Calculated properties

1. Al2TeSe [P-6m2]: MACE-MPA-0+D3(BJ) (machine-learned potential) unit cell volume 218.2 Å³, number of formula units Z 2, volume per atom 27.28 Å³
2. orthorhombic TaLi3Se2Te2 [No. 35]: GAM unit cell volume (16 atoms) 568.6 Å³
3. monoclinic Ga3Mg6Si2Ge [No. 5]: r2SCAN cell volume V 464.1 Å³, number of atoms in the cell 24
4. Pt3TaTeSe7 [Pm]: rVV10 unit cell volume (Z = 1) 281.6 Å³
5. beta-NaFeO2-type GaLiS2: r2SCAN unit cell volume 321.3 Å³, number of formula units Z 4
6. monoclinic GeSb2Se6 [No. 15]: r2SCAN+rVV10 volume of the unit cell (36 atoms) 1059 Å³
7. orthorhombic Ir2PtCaO6 [No. 65]: r2SCAN conventional cell volume 235.6 Å³, number of atoms in the cell 20, volume per atom 11.78 Å³
8. tetragonal Hf2SrBaO6 [No. 121]: PBEsol unit cell volume 279.3 Å³, number of formula units Z 2
9. In4AsNSb2 [Pm]: PET-OMat-S (machine-learned potential) conventional cell volume 229.6 Å³, number of formula units Z 1
10. hexagonal InN: PBEsol+D3 unit cell volume 62.55 Å³, number of atoms in the cell 4, volume per atom 15.64 Å³
11. orthorhombic MoW2Se9 [No. 65]: PET-OMAD-S (machine-learned potential) cell volume V 754.1 Å³, number of atoms in the cell 24
12. monoclinic AlPd3Au3Pt [No. 15]: EAM (force field) cell volume 502.7 Å³, number of atoms in the cell 32